[r2SCAN with HSE06 band edges] alpha-strontium orthophosphate (R3̄m), missing O atom (VO), 18h position, fractional coordinates 0.16, 0.84, 0.57 (remark: further charges may be stable): 0–0 transition energy for electron capture starting from charge state +2 = 3.97 eV, Franck–Condon relaxation energy on electron trapping by the +2 charge state = 3.04 eV, mean phonon energy ħω for electron capture at q = +2 = 24 meV, lower bound on the Huang–Rhys factor S for electron capture in charge state +2 = 126.0, classical barrier for nonradiative electron capture in the +2 charge state = 0.07 eV
[r2SCAN with HSE06 band edges] Al₁₇O₂₁N₃ (P1), N-on-O antisite defect (NO), Wyckoff site 1a, x = 0.15, y = 0.9, z = 0.17 (remark: further charges may be stable): 0–0 transition energy for electron capture starting from charge state 0 = 4.21 eV, Franck–Condon relaxation energy on electron trapping by the 0 charge state = 1.37 eV, mean phonon energy ħω for electron capture at q = 0 = 78 meV, lower bound on the Huang–Rhys factor S for electron capture in charge state 0 = 17.5, classical barrier for nonradiative electron capture in the 0 charge state = 1.47 eV, Eem (radiative e⁻ capture, initial charge 0) = 2.84 eV
[r2SCAN with HSE06 band edges] 4H-SiC (P63mc), Ca on C's site, site 2b at 1/3 2/3 0.44: 0–0 transition energy for electron capture starting from charge state +3 = 2.08 eV, Franck–Condon relaxation energy on electron trapping by the +3 charge state = 0.15 eV, Eem (radiative e⁻ capture, initial charge +3) = 1.93 eV, photoluminescence linewidth at 300 K for recombination of a conduction-band electron with the defect in charge state +3 = 0.21 eV
[r2SCAN with HSE06 band edges] CdBeSe₂ (Pna2₁), missing Se atom (VSe), Wyckoff site 4a, x = 0.11, y = 0.15, z = 0.6: ZPL position for hole capture by a center of charge +1 = 1.46 eV, relaxation energy for hole capture in charge state +1 = 1.24 eV, mean phonon energy Eph for capture of a hole by the +1 charge state = 12 meV, Huang–Rhys factor (lower bound) for hole capture in the +1 charge state = 100.5, classical hole capture barrier (q = +1) = 0.01 eV
[r2SCAN+rVV10 with HSE06 band edges] Cs₂CdSn₃Se₈ (P2₁2₁2₁), Pr substitutional on Cd (PrCd) (remark: further charges may be stable): ZPL position for hole capture by a center of charge -1 = 1.75 eV, relaxation energy for hole capture in charge state -1 = 0.47 eV, mean phonon energy Eph for capture of a hole by the -1 charge state = 15 meV, Huang–Rhys factor (lower bound) for hole capture in the -1 charge state = 30.6, classical hole capture barrier (q = -1) = 0.87 eV, luminescence band maximum for radiative capture of a hole by the defect with charge -1 = 1.28 eV
[r2SCAN with HSE06 band edges] Ho₂Si₄CN₆ (P2₁/c), P substitutional on C (PC) (remark: further charges may be stable): ZPL position for hole capture by a center of charge 0 = 3.80 eV, relaxation energy for hole capture in charge state 0 = 0.65 eV, mean phonon energy Eph for capture of a hole by the 0 charge state = 61 meV, Huang–Rhys factor (lower bound) for hole capture in the 0 charge state = 10.6, classical hole capture barrier (q = 0) = 3.82 eV, luminescence band maximum for radiative capture of a hole by the defect with charge 0 = 3.15 eV
[DD-RSH-CAM] periclase (magnesia), Na substitutional on Mg (NaMg) (remark: further charges may be stable): 0–0 transition energy for electron capture starting from charge state 0 = 6.76 eV, Franck–Condon relaxation energy on electron trapping by the 0 charge state = 1.56 eV, mean phonon energy ħω for electron capture at q = 0 = 67 meV, lower bound on the Huang–Rhys factor S for electron capture in charge state 0 = 23.5, Eem (radiative e⁻ capture, initial charge 0) = 5.20 eV
[r2SCAN with HSE06 band edges] Ba₂(BO₃)Br (P3̄m1), native Br interstitial (Brᵢ) (remark: further charges may be stable): 0–0 transition energy for electron capture starting from charge state 0 = 4.04 eV, Franck–Condon relaxation energy on electron trapping by the 0 charge state = 0.93 eV, mean phonon energy ħω for electron capture at q = 0 = 70 meV, classical barrier for nonradiative electron capture in the 0 charge state = 2.59 eV, Eem (radiative e⁻ capture, initial charge 0) = 3.10 eV, photoluminescence linewidth at 300 K for recombination of a conduction-band electron with the defect in charge state 0 = 0.64 eV
[r2SCAN with HSE06 band edges] H-LaBO3 (P21/m), Zr on La's site (remark: further charges may be stable): ZPL position for hole capture by a center of charge 0 = 4.87 eV, relaxation energy for hole capture in charge state 0 = 1.16 eV, mean phonon energy Eph for capture of a hole by the 0 charge state = 76 meV, Huang–Rhys factor (lower bound) for hole capture in the 0 charge state = 15.1, classical hole capture barrier (q = 0) = 2.99 eV, luminescence band maximum for radiative capture of a hole by the defect with charge 0 = 3.72 eV
[r2SCAN with HSE06 band edges] orthorhombic bismuth orthovanadate, Pb substitutional on Bi (Pb_Bi): 0–0 transition energy for electron capture starting from charge state 0 = 2.96 eV, Franck–Condon relaxation energy on electron trapping by the 0 charge state = 0.63 eV, mean phonon energy ħω for electron capture at q = 0 = 63 meV, lower bound on the Huang–Rhys factor S for electron capture in charge state 0 = 10.0, classical barrier for nonradiative electron capture in the 0 charge state = 2.15 eV, Eem (radiative e⁻ capture, initial charge 0) = 2.33 eV
[r2SCAN+rVV10 with HSE06 band edges] Cd(CH4N2S)2(SCN)2·2H2O (P-1), H vacancy, site 2i at 0.07 0.38 0.34 (remark: further charges may be stable): 0–0 transition energy for electron capture starting from charge state 0 = 3.27 eV, Franck–Condon relaxation energy on electron trapping by the 0 charge state = 1.36 eV, mean phonon energy ħω for electron capture at q = 0 = 97 meV, Eem (radiative e⁻ capture, initial charge 0) = 1.91 eV, photoluminescence linewidth at 300 K for recombination of a conduction-band electron with the defect in charge state 0 = 0.88 eV
[r2SCAN with HSE06 band edges] Sr₆TiO₈ (Fm3̄m), Ti-on-Sr antisite defect (TiSr) (remark: further charges may be stable): ZPL position for hole capture by a center of charge +1 = 3.77 eV, relaxation energy for hole capture in charge state +1 = 1.20 eV, mean phonon energy Eph for capture of a hole by the +1 charge state = 60 meV, Huang–Rhys factor (lower bound) for hole capture in the +1 charge state = 19.9, classical hole capture barrier (q = +1) = 1.37 eV, luminescence band maximum for radiative capture of a hole by the defect with charge +1 = 2.57 eV
[DD-RSH-CAM] ZB indium(III) phosphide, Sn substitutional on P (SnP) (remark: further charges may be stable): ZPL position for hole capture by a center of charge -1 = 0.77 eV, relaxation energy for hole capture in charge state -1 = 0.23 eV, mean phonon energy Eph for capture of a hole by the -1 charge state = 23 meV, Huang–Rhys factor (lower bound) for hole capture in the -1 charge state = 9.9, classical hole capture barrier (q = -1) = 0.32 eV, luminescence band maximum for radiative capture of a hole by the defect with charge -1 = 0.54 eV
[r2SCAN with HSE06 band edges] Er₃CuSnS₇ (P6₃), Sb substitutional on Sn (SbSn): 0–0 transition energy for electron capture starting from charge state +1 = 1.25 eV, Franck–Condon relaxation energy on electron trapping by the +1 charge state = 0.57 eV, mean phonon energy ħω for electron capture at q = +1 = 36 meV, lower bound on the Huang–Rhys factor S for electron capture in charge state +1 = 15.7, classical barrier for nonradiative electron capture in the +1 charge state = 0.21 eV, Eem (radiative e⁻ capture, initial charge +1) = 0.69 eV
[r2SCAN with HSE06 band edges] HP2-silicon disulfide (P2₁/c), missing Si atom (VSi), 4e site (0.06, 0.14, 0.34): ZPL position for hole capture by a center of charge -2 = 2.63 eV, relaxation energy for hole capture in charge state -2 = 0.46 eV, mean phonon energy Eph for capture of a hole by the -2 charge state = 41 meV, classical hole capture barrier (q = -2) = 2.60 eV, luminescence band maximum for radiative capture of a hole by the defect with charge -2 = 2.18 eV, FWHM at 300 K of the luminescence from hole capture by a centre of charge -2 = 0.40 eV
[r2SCAN with HSE06 band edges] beta-AgVO3 (Cm), Cl on O's site, site 2a at 0.43 0 0.85 (remark: further charges may be stable): ZPL position for hole capture by a center of charge 0 = 1.43 eV, relaxation energy for hole capture in charge state 0 = 0.47 eV, mean phonon energy Eph for capture of a hole by the 0 charge state = 74 meV, Huang–Rhys factor (lower bound) for hole capture in the 0 charge state = 6.4, luminescence band maximum for radiative capture of a hole by the defect with charge 0 = 0.95 eV
[r2SCAN with HSE06 band edges] barium azide (Ba(N₃)₂) (P2₁/m), missing N atom (VN), 2e site (0.78, 0.25, 0.58) (remark: From another starting structure this defect rearranged the whole cell, so a lower form exists, its energies are upper limits, and its levels may be wrong): ZPL position for hole capture by a center of charge 0 = 3.42 eV, relaxation energy for hole capture in charge state 0 = 1.32 eV, mean phonon energy Eph for capture of a hole by the 0 charge state = 156 meV, classical hole capture barrier (q = 0) = 0.84 eV, luminescence band maximum for radiative capture of a hole by the defect with charge 0 = 2.10 eV
[r2SCAN with HSE06 band edges] SrCa5O6 (C2/m), O vacancy, site 8j at 0.24 0.33 0.75 (remark: further charges may be stable): 0–0 transition energy for electron capture starting from charge state +2 = 2.94 eV, mean phonon energy ħω for electron capture at q = +2 = 51 meV, Eem (radiative e⁻ capture, initial charge +2) = 2.11 eV
[DD-RSH-CAM] ferroelectric LiNbO3 (R3c), Sn on Nb's site (remark: further charges may be stable): 0–0 transition energy for electron capture starting from charge state 0 = 4.17 eV, Franck–Condon relaxation energy on electron trapping by the 0 charge state = 1.60 eV, mean phonon energy ħω for electron capture at q = 0 = 55 meV, lower bound on the Huang–Rhys factor S for electron capture in charge state 0 = 29.1, classical barrier for nonradiative electron capture in the 0 charge state = 1.04 eV, Eem (radiative e⁻ capture, initial charge 0) = 2.57 eV
[r2SCAN with HSE06 band edges] ZnSc₂O₄ spinel, N substitutional on O (NO): 0–0 transition energy for electron capture starting from charge state 0 = 2.82 eV, Franck–Condon relaxation energy on electron trapping by the 0 charge state = 1.12 eV, mean phonon energy ħω for electron capture at q = 0 = 61 meV, lower bound on the Huang–Rhys factor S for electron capture in charge state 0 = 18.3, classical barrier for nonradiative electron capture in the 0 charge state = 0.64 eV, Eem (radiative e⁻ capture, initial charge 0) = 1.69 eV
[r2SCAN with HSE06 band edges] BaGeSi3O9 (P-6c2), N on O's site, site 6k at 0.41 0.26 0.25: 0–0 transition energy for electron capture starting from charge state 0 = 3.63 eV, Franck–Condon relaxation energy on electron trapping by the 0 charge state = 1.39 eV, mean phonon energy ħω for electron capture at q = 0 = 85 meV, lower bound on the Huang–Rhys factor S for electron capture in charge state 0 = 16.4, classical barrier for nonradiative electron capture in the 0 charge state = 0.91 eV, Eem (radiative e⁻ capture, initial charge 0) = 2.24 eV
[r2SCAN with HSE06 band edges] LiB₁₃C₂ (Imma), P substitutional on C (PC): 0–0 transition energy for electron capture starting from charge state 0 = 1.70 eV, Franck–Condon relaxation energy on electron trapping by the 0 charge state = 0.53 eV, mean phonon energy ħω for electron capture at q = 0 = 75 meV, lower bound on the Huang–Rhys factor S for electron capture in charge state 0 = 7.0, classical barrier for nonradiative electron capture in the 0 charge state = 0.66 eV, Eem (radiative e⁻ capture, initial charge 0) = 1.18 eV
[r2SCAN+rVV10 with HSE06 band edges] K₂LiInAs₂ (Cmce), C substitutional on As (CAs), 8e site (0.25, 0.4, 0.25): 0–0 transition energy for electron capture starting from charge state 0 = 0.72 eV, Franck–Condon relaxation energy on electron trapping by the 0 charge state = 0.28 eV, mean phonon energy ħω for electron capture at q = 0 = 29 meV, lower bound on the Huang–Rhys factor S for electron capture in charge state 0 = 9.5, classical barrier for nonradiative electron capture in the 0 charge state = 0.18 eV, Eem (radiative e⁻ capture, initial charge 0) = 0.44 eV
[r2SCAN+rVV10 with HSE06 band edges] CsYCdSe₃ (Cmcm), N substitutional on Se (NSe), 4c site (0, 0.94, 0.25) (remark: further charges may be stable): 0–0 transition energy for electron capture starting from charge state 0 = 2.57 eV, Franck–Condon relaxation energy on electron trapping by the 0 charge state = 0.60 eV, mean phonon energy ħω for electron capture at q = 0 = 21 meV, lower bound on the Huang–Rhys factor S for electron capture in charge state 0 = 28.7, classical barrier for nonradiative electron capture in the 0 charge state = 1.61 eV, Eem (radiative e⁻ capture, initial charge 0) = 1.97 eV
[r2SCAN with HSE06 band edges] ZnRhF₅ (C2/c), O substitutional on F (OF), 4e site (0, 0.12, 0.25) (remark: further charges may be stable): ZPL position for hole capture by a center of charge -1 = 2.39 eV, relaxation energy for hole capture in charge state -1 = 0.73 eV, mean phonon energy Eph for capture of a hole by the -1 charge state = 47 meV, Huang–Rhys factor (lower bound) for hole capture in the -1 charge state = 15.6, classical hole capture barrier (q = -1) = 0.94 eV, luminescence band maximum for radiative capture of a hole by the defect with charge -1 = 1.66 eV
[r2SCAN with HSE06 band edges] La₂ZnPdO₆ (P2₁/c), vanadium substitutional on Zn (remark: further charges may be stable): ZPL position for hole capture by a center of charge +2 = 1.58 eV, relaxation energy for hole capture in charge state +2 = 0.41 eV, mean phonon energy Eph for capture of a hole by the +2 charge state = 63 meV, Huang–Rhys factor (lower bound) for hole capture in the +2 charge state = 6.4, classical hole capture barrier (q = +2) = 0.85 eV, luminescence band maximum for radiative capture of a hole by the defect with charge +2 = 1.18 eV
[r2SCAN with HSE06 band edges] Ba₂VN₃ (Cmce), Si substitutional on N (Si_N), 8f site at (0, 0.1, 0.37): ZPL position for hole capture by a center of charge -1 = 1.53 eV, relaxation energy for hole capture in charge state -1 = 0.33 eV, mean phonon energy Eph for capture of a hole by the -1 charge state = 57 meV, Huang–Rhys factor (lower bound) for hole capture in the -1 charge state = 5.8, luminescence band maximum for radiative capture of a hole by the defect with charge -1 = 1.20 eV
[r2SCAN with HSE06 band edges] La₃AgO₆ (P2/m), native Ag interstitial (Agᵢ) (remark: further charges may be stable): ZPL position for hole capture by a center of charge +1 = 1.23 eV, classical hole capture barrier (q = +1) = 0.10 eV
[r2SCAN with HSE06 band edges] zinc-blende GaAs (F-43m), Sn on As's site: 0–0 transition energy for electron capture starting from charge state 0 = 0.93 eV, Franck–Condon relaxation energy on electron trapping by the 0 charge state = 0.12 eV, mean phonon energy ħω for electron capture at q = 0 = 28 meV, lower bound on the Huang–Rhys factor S for electron capture in charge state 0 = 4.3, classical barrier for nonradiative electron capture in the 0 charge state = 1.34 eV, Eem (radiative e⁻ capture, initial charge 0) = 0.81 eV
[DD-RSH-CAM] α-molybdenum ditelluride, missing Te atom (VTe): 0–0 transition energy for electron capture starting from charge state 0 = 0.69 eV, Franck–Condon relaxation energy on electron trapping by the 0 charge state = 0.14 eV, mean phonon energy ħω for electron capture at q = 0 = 15 meV, lower bound on the Huang–Rhys factor S for electron capture in charge state 0 = 9.4, classical barrier for nonradiative electron capture in the 0 charge state = 0.56 eV, Eem (radiative e⁻ capture, initial charge 0) = 0.56 eV
[r2SCAN with HSE06 band edges] MgP₂ (P4₃2₁2), missing Mg atom (VMg) (remark: further charges may be stable): ZPL position for hole capture by a center of charge -2 = 1.30 eV, relaxation energy for hole capture in charge state -2 = 0.13 eV, mean phonon energy Eph for capture of a hole by the -2 charge state = 32 meV, Huang–Rhys factor (lower bound) for hole capture in the -2 charge state = 4.2, luminescence band maximum for radiative capture of a hole by the defect with charge -2 = 1.17 eV
[r2SCAN with HSE06 band edges] CaPdP2O7 (Imma), interstitial Pd (remark: further charges may be stable): 0–0 transition energy for electron capture starting from charge state +1 = 1.36 eV, Franck–Condon relaxation energy on electron trapping by the +1 charge state = 0.69 eV, classical barrier for nonradiative electron capture in the +1 charge state = 0.17 eV, Eem (radiative e⁻ capture, initial charge +1) = 0.67 eV